formula, space group, functional, result
indium gallium telluride (InGaTe₃), P2₁/c, r²SCAN+rVV10, volume of the unit cell 672.0 Å³; number of formula units Z 4; volume per atom 33.60 Å³
rock-salt SnTe, -, SevenNet-l3i5 (machine-learned potential), volume of the unit cell 263.7 Å³; number of atoms in the cell 8; volume per atom 32.96 Å³
Sr5In3, I4/mcm, revTPSS, volume of the unit cell 1244 Å³; number of atoms in the cell 32; volume per atom 38.86 Å³
KTlI2, R3m, PET-MAD-S 1.6 (machine-learned potential), volume of the unit cell (hexagonal axes) 533.6 Å³; number of atoms in the cell 12
intermetallic PtAu, P4/nmm, r²SCAN, volume of the unit cell (Z = 2) 65.41 Å³
potassium hydride (KH), Fm3̄m, PET-OMAD-S (machine-learned potential), volume of the unit cell (8 atoms) 176.2 Å³
SrCoAsO₆, P312, r²SCAN+rVV10, volume of the unit cell (Z = 1) 109.8 Å³
intermetallic Hf₂MnIn, P4/mmm, r²SCAN, volume of the unit cell 73.75 Å³; number of atoms in the cell 4; volume per atom 18.44 Å³
α-BiNbO₄, -, HSE06, volume of the unit cell (Z = 4) 335.5 Å³
LaIrZn, P-6m2, OFR2, volume of the unit cell (Z = 1) 64.22 Å³; volume per atom 21.41 Å³
anatase TiO₂, I4₁/amd, PET-MAD-S 1.6 (machine-learned potential), volume of the unit cell (Z = 4) 136.0 Å³
Sc₂SiGeO₇, Imma, rigid-ion Morse (force field), volume of the unit cell (Z = 4) 443.2 Å³; volume per atom 10.07 Å³